Simulation summary

r2SCAN meta-GGA run on tetragonal MgCo2P2 (I4/mmm) finished: energy above hull = 24 meV/atom, cohesive energy = 4.17 eV/atom, states at Fermi level = 0.33 per eV per atom, unenhanced Sommerfeld coefficient = 3.85 mJ/(mol K²), density = 5.34 g/cm³